compound, space group, case, theory, remark, calculated band gap [eV], lab value
In2Ta3HSe6, P-3c1, -, HSE06, -, 0.00, -
alpha-mercuric sulfide, -, -, HSE06+D3, -, 2.14, band gap = 2.0 eV (red form)
Ra4AcMn3O12, R-3m, -, r2SCAN+U, -, 0.00, -
BaPtInSn2, Imm2, -, r²SCAN, -, 0.00, -
LuOBr, -, "sheet, two layers, turned 180°, Br over O", HSE06+D3, -, 5.15, -
Tl3In3SnBr8, R-3m, -, HSE06, -, 2.22, -
NiRh2Pt5, Fmmm, -, HSE06, -, 0.00, -
KO3Br, P2_1/m, -, HSE06, -, 5.76, -
Tl4PuS4, C2/m, -, HSE06, -, 0.94, -
UBrClF, R3m, -, HSE06, -, 2.73, -
PbMg4Te2SSe2, Cm, -, r²SCAN, -, 1.87, -
hexagonal boron nitride, -, uniaxial strain ε = -2.4% along [1-100], LDA (VWN), -, 3.42, "unstrained BN (hexagonal (α-BN), P63/mmc): band gap = 6.0 eV (approximate)"
Gd3Si2S8Br, C2/c, -, HSE06, -, 3.47, -
CoNiIr, Cmcm, -, HSE06, -, 0.00, -
Ca3Sm2PuN6, C2/m, -, HSE06, 4f levels left out, 1.36, -
CsKAg2O4, C2, under biaxial strain of -2% in the (001) plane, HSE06, -, 2.83, -
MnAsS3, C2/m, -, HSE06, -, 2.36, -
BaAgPuTe3, Cmcm, -, HSE06, -, 1.05, -
Al2PSb, Pmc21, +1% biaxial strain in the (001) plane, LDA, -, 0.77, -
NiAl7, Fm-3m, -, rSCAN, -, 0.00, -
ZrSn2S2Se4, C2/m, -, HSE06+D3, -, 0.97, -
chalcopyrite zinc tin phosphide, I-42d, -, HSE06, -, 1.69, band gap = 1.45 eV (chalcopyrite)
Ba2NiPaO6, Fm-3m, -, HSE06, -, 0.00, -
La3TiO, Pm-3m, -, PBEsol, -, 0.00, -
Fr2LiAmI6, Fm-3m, -, HSE06, -, 1.58, -
zinc metasilicate (ZnSiO3), Ibam, -, MS1, doubtful: a label or description may not fit the structure that was computed, 3.92, -
Zn2Ni3O8, C2/m, -, HSE06, -, 2.32, -
BeHg2Se3, Cmc2_1, -, HISS, -, 1.58, -
BaLa4Si3O13, P63, -, r²SCAN, -, 5.17, -
strontiofluorite (strontium fluoride), -, -, HSE06, -, 8.95, -
Au2BrI, P-42_1m, under 0.5 GPa, r2SCAN+D3(BJ), -, 1.78, -
FrKNaSb, P-3m1, -, r2SCAN+rVV10, -, 0.64, -